Computed values

Compound	Theory	Remark	Result
Fm-3m VN (100) deposited on F-43m InSb (100)	r²SCAN+rVV10	this method failed a lab check: work of separation	work of separation 0.78 J/m²
F-43m ZnTe (110) deposited on Ia-3 Y2O3 (110)	r²SCAN+rVV10	-	work of separation 0.552 J/m²; shortest distance across 1.95 Å; interface dipole 1.65 eV
Mo(110) on V-ended V3Si(001) (A15 structure)	r²SCAN+rVV10	-	work of separation 4.61 J/m²; work of adhesion (at most twice the metal's surface energy) 4.61 J/m²; contact angle 68 degrees; spacing 1.59 Å
P63/mcm Zr5Ge3(0001) on P63/mmc CaIn2P2(0001)	r²SCAN+rVV10	this method failed a lab check: work of separation	work of separation 2.56 J/m²
Fm-3m Au (100) deposited on C2/m CuNbO3 (110)	r²SCAN+rVV10	this method failed a lab check: work of separation	work of separation 0.976 J/m²
I-42d CuAlSe2(110) on F-43m LuNiSb(110)	r²SCAN+rVV10	-	work of separation 1.24 J/m²; shortest distance across 2.35 Å; interface dipole 0.983 eV
Cd(0001) on CeO2(111) (fluorite structure)	r²SCAN+rVV10	this method failed a lab check: a work of adhesion's change between two substrates	work of separation 0.79 J/m²; work of adhesion (at most twice the metal's surface energy) 0.79 J/m²; contact angle 45 degrees
R3c BiAlO3 (11-20) deposited on P-4m2 CdZnTe2 (100) [zincblende (110)], fit 2	r²SCAN+rVV10	-	work of separation 0.573 J/m²; shortest distance across 1.92 Å